When C14 MgIr2 is calculated with r2SCAN, from the Fermi surface, the direction-averaged plasma frequency is 4.47 eV. We ran r²SCAN on monoclinic RhSi31B16P16 [C2] and found that its ρ_calc is 2.80 g/cm³, its energy above the convex hull of competing phases is 83 meV per atom and its atomization energy per atom is 4.93 eV/atom. We ran PBEsol on orthorhombic FrAg4Br5 [Immm] (with the lattice vectors of FrK4Br5) and found that its lowest optical phonon frequency at Γ (imaginary shown as negative) is -68.60 1/cm. We ran r²SCAN on rhombohedral Hf4TaC5 [R-3m] and found that its ρ_calc is 13.02 g/cm³, its energy above the convex hull of competing phases is 12 meV per atom, its atomization energy per atom is 8.17 eV/atom and its N(E_F) is 0.18 per eV per atom. We ran r²SCAN on tetragonal K2SeBr2F4 [I4/mmm] and found that its convex hull distance ΔE_hull is 86 meV per atom, its atomization energy per atom is 3.02 eV/atom and its ρ_calc is 3.34 g/cm³. We ran r2SCAN shifted to the HSE06 gap + SOC on Cs2TlSbBr6 [P21/c] and found that its index of refraction along a at a wavelength of 589 nm is 2.28, its refractive index along the b axis at 589 nm is 2.39 and its refractive index at 589 nm normal to the ab plane is 2.61. When amorphous W59Cu41 is calculated with r²SCAN (remark: a learned potential made the glass; this method failed its lab check), the total thermal conductivity κ_tot at T = 300 K is 5.43 W/m·K, the electronic part of the thermal conductivity (κ_el) at 300 K is 4.86 W/m·K and the lattice component of the thermal conductivity at 300 K is 0.57 W/m·K. When Mo3B2 [P4/mbm] is calculated with r²SCAN, the g(E_F) is 0.47 per eV per atom. We ran r2SCAN on a learned potential's paths on Ca migration by the interstitial mechanism in Ca2GeO4 [Pnma] (charge: 2, path: the easiest) and found that its migration energy barrier is 0.47 eV. When tetragonal BaAc2Tl3 [P4/mmm] is calculated with r²SCAN, the plasma energy is 4.07 eV, the √⟨v_F²⟩ is 5.77 ×10⁵ m/s, the electrical resistivity times electron MFP is 19.5 ×10⁻¹⁶ Ω m², the smallest principal plasma frequency is 3.34 eV, the maximum plasma frequency is 4.39 eV and the ρλ product along the best axis is 16.1 ×10⁻¹⁶ Ω m². When zinc aluminate spinel ([001], [110] shear strain component = +1.5%) is calculated with PBEsol (remark: doubtful), the direction-averaged hole mass m_h (harmonic mean) is 0.884 m0. We ran HSE06 on TlIO2Cl2 [Cmcm] and found that its calculated energy gap is 1.99 eV.